Simulation summary

trigonal WTaN2 [P3m1, trigonal] | r²SCAN | density of states within about 0.2 eV of the Fermi level: 0.729 states/eV per atom | mean Fermi velocity: 2.763 10⁵ m/s | Drude plasma energy (mean over directions): 4.007 eV | Drude plasma energy (in the basal plane): 4.333 eV | Drude plasma energy (along c): 3.258 eV | resistivity times mean free path, ρλ (mean over directions): 10.28 10⁻¹⁶ Ω m²